H substituting for O in amorphous Si2N2O (mean over sites) was studied in HSE06 (remark: this method missed its lab check in oxides; a learned potential made the glass; only 2 of 6 sites gave a value), where its vertical level above valence band (charge +1 to 0) equals 4.06 eV and its vertical level below conduction band (charge +1 to 0) equals 0.86 eV.

Cd substituting for Al in amorphous Al2HfO5 (mean over sites) was studied in HSE06 (remark: this method missed its lab check; a learned potential made the glass; only 3 of 6 sites gave a value), where its vertical level above valence band (charge 0 to -1) equals 2.45 eV and its vertical level below conduction band (charge 0 to -1) equals 3.41 eV.

A Co interstitial defect in amorphous Zr2Al2O7 (mean over sites) was studied in HSE06 (remark: this method missed its lab check; a learned potential made the glass; often inside a band), where its vertical level above valence band (charge +2 to +3) equals -0.45 eV and its vertical level below conduction band (charge +2 to +3) equals 5.78 eV.

Ge substituting for Al in amorphous Al2O3 (mean over sites) was studied in HSE06 (remark: this method missed its lab check; a learned potential made the glass), where its vertical level above valence band (charge +1 to 0) equals 5.47 eV, its vertical level below conduction band (charge +1 to 0) equals 0.01 eV, its vertical level above valence band (charge 0 to +1) equals 1.70 eV, its vertical level below conduction band (charge 0 to +1) equals 3.76 eV, its vertical level above valence band (charge 0 to -1) equals 5.26 eV and its vertical level below conduction band (charge 0 to -1) equals 0.21 eV.

A C interstitial defect in amorphous HfO2 (mean over sites) was studied in HSE06 (remark: this method missed its lab check; a learned potential made the glass; only 1 of 6 sites gave a value), where its vertical level above valence band (charge +4 to +3) equals 5.11 eV and its vertical level below conduction band (charge +4 to +3) equals 0.65 eV.

Cl substituting for O in amorphous WO3 (mean over sites) was studied in HSE06 (remark: this method missed its lab check; a learned potential made the glass), where its vertical level above valence band (charge 0 to +1) equals 2.14 eV and its vertical level below conduction band (charge 0 to +1) equals 1.61 eV.

P substituting for Si in amorphous La2Si2O7 (mean over sites) was studied in HSE06 (remark: this method missed its lab check; a learned potential made the glass), where its vertical level above valence band (charge -1 to 0) equals 0.90 eV and its vertical level below conduction band (charge -1 to 0) equals 4.94 eV.

Ge substituting for Ti in amorphous SrTiO3 (mean over sites) was studied in HSE06 (remark: this method missed its lab check; a learned potential made the glass), where its vertical level above valence band (charge -2 to -1) equals 1.48 eV and its vertical level below conduction band (charge -2 to -1) equals 3.33 eV.

Re substituting for Ta in amorphous Ta2O5 (mean over sites) was studied in HSE06 (remark: this method missed its lab check; a learned potential made the glass), where its vertical level above valence band (charge +2 to +1) equals 3.60 eV, its vertical level below conduction band (charge +2 to +1) equals 1.28 eV, its vertical level above valence band (charge +1 to +2) equals 1.17 eV, its vertical level below conduction band (charge +1 to +2) equals 3.71 eV, its vertical level above valence band (charge +1 to 0) equals 4.00 eV and its vertical level below conduction band (charge +1 to 0) equals 0.88 eV.

Within HSE06, Si substituting for O in amorphous Y2O3 (mean over sites) (remark: this method missed its lab check; a learned potential made the glass) is found to have a vertical level above valence band (charge +1 to +2) of 2.00 eV, a vertical level below conduction band (charge +1 to +2) of 3.20 eV, a vertical level above valence band (charge +1 to 0) of 4.28 eV, a vertical level below conduction band (charge +1 to 0) of 0.92 eV, a vertical level above valence band (charge 0 to +1) of 2.43 eV and a vertical level below conduction band (charge 0 to +1) of 2.77 eV.

Within HSE06, interstitial O in amorphous MgAl2O4 (mean over sites) (remark: this method missed its lab check; a learned potential made the glass; only 1 of 6 sites gave a value) is found to have a vertical level above valence band (charge 0 to -1) of 5.80 eV, a vertical level below conduction band (charge 0 to -1) of -0.73 eV, a vertical level above valence band (charge -1 to 0) of -0.02 eV and a vertical level below conduction band (charge -1 to 0) of 5.36 eV.

A N interstitial defect in amorphous In2O3 (mean over sites) was studied in HSE06 (remark: this method missed its lab check; a learned potential made the glass), where its vertical level above valence band (charge 0 to +1) equals 0.89 eV, its vertical level below conduction band (charge 0 to +1) equals 1.21 eV, its vertical level above valence band (charge -1 to 0) equals 0.94 eV, its vertical level below conduction band (charge -1 to 0) equals 1.17 eV, its vertical level above valence band (charge -3 to -2) equals 1.21 eV and its vertical level below conduction band (charge -3 to -2) equals 0.90 eV.

Within HSE06, Mn substituting for Si in amorphous SiO2 (mean over sites) (remark: this method missed its lab check; a learned potential made the glass; HSE06 spreads holes too much in silica) is found to have a vertical level above valence band (charge -2 to -1) of 4.31 eV and a vertical level below conduction band (charge -2 to -1) of 3.19 eV.

Interstitial N in amorphous TeO2 (mean over sites) was studied in HSE06 (remark: this method missed its lab check; a learned potential made the glass), where its vertical level above valence band (charge +1 to 0) equals 3.13 eV, its vertical level below conduction band (charge +1 to 0) equals 0.79 eV, its vertical level above valence band (charge 0 to +1) equals 0.31 eV, its vertical level below conduction band (charge 0 to +1) equals 3.62 eV and its vertical level above valence band (charge 0 to -1) equals 3.71 eV.

Tl on Ti's site in amorphous TiO2 (mean over sites) was studied in HSE06 (remark: this method missed its lab check; a learned potential made the glass), where its vertical level above valence band (charge -3 to -2) equals 1.21 eV and its vertical level below conduction band (charge -3 to -2) equals 3.04 eV.

Ga substituting for Si in amorphous SiN1.333 (mean over sites) was studied in HSE06 (remark: this method missed its lab check in oxides; a learned potential made the glass; only 2 of 6 sites gave a value), where its vertical level above valence band (charge 0 to -1) equals 1.83 eV and its vertical level below conduction band (charge 0 to -1) equals 2.62 eV.

The O self-interstitial in amorphous GeO2 (mean over sites) was studied in HSE06 (remark: this method missed its lab check; a learned potential made the glass; only 3 of 6 sites gave a value), where its vertical level above valence band (charge 0 to +1) equals -0.13 eV and its vertical level below conduction band (charge 0 to +1) equals 5.36 eV.

W substituting for Nb in amorphous Nb2O5 (mean over sites) was studied in HSE06 (remark: this method missed its lab check; a learned potential made the glass), where its vertical level above valence band (charge 0 to +1) equals 2.92 eV and its vertical level below conduction band (charge 0 to +1) equals 1.41 eV.

Within HSE06, W substituting for La in amorphous La2O3 (mean over sites) (remark: this method missed its lab check; a learned potential made the glass) is found to have a vertical level above valence band (charge +3 to +2) of 4.30 eV, a vertical level below conduction band (charge +3 to +2) of 0.48 eV, a vertical level above valence band (charge +2 to +3) of 1.72 eV, a vertical level below conduction band (charge +2 to +3) of 3.06 eV, a vertical level above valence band (charge +2 to +1) of 4.40 eV and a vertical level below conduction band (charge +2 to +1) of 0.40 eV.